Simulation summary

EuAgSb (P63/mmc, No. 194) by r2SCAN+rVV10 → formation energy -0.86 eV per atom
Mo2FeGaN (P4/mmm) by r2SCAN meta-GGA → formation energy -0.16 eV per atom
ordered CdSe0.5S0.5 (R3m, No. 160) by r2SCAN meta-GGA → formation energy -0.78 eV per atom
Ca8ZnIn2 (C2/m, No. 12) by r2SCAN meta-GGA → formation energy -0.32 eV per atom
K2AgCuTe2 (P-6m2, No. 187) by PET-MAD-S 1.6+D3(BJ) (machine-learned potential) → formation energy -0.72 eV per atom
Ta3Nb2CN4 (P3m1, No. 156) by SevenNet-l3i5 (machine-learned potential) → formation energy -0.94 eV per atom
MoAu5 (Cmmm) by GGA-PBEsol (remark: not the ground state) → formation energy 0.25 eV per atom
Mn3Pt5 (P2/m, No. 10) by HSE06 hybrid DFT (remark: doubtful: it includes the strain energy of another functional's geometry) → formation energy -0.73 eV per atom
KGaPo2 (I4/mcm) by SCAN (remark: doubtful: it includes the strain energy of another functional's geometry) → formation energy -0.52 eV per atom
ZnNi2O4 (I41/a) by r2SCAN+U → formation energy -1.22 eV per atom
Rb2LiCrBr6 (P-3m1, No. 164) by DFT-LDA (remark: doubtful: it includes the strain energy of another functional's geometry) → formation energy -1.71 eV per atom
CaMn2Si2N (I4/mmm, No. 139) by MS2 (remark: not the ground state; doubtful: it includes the strain energy of another functional's geometry) → formation energy -0.45 eV per atom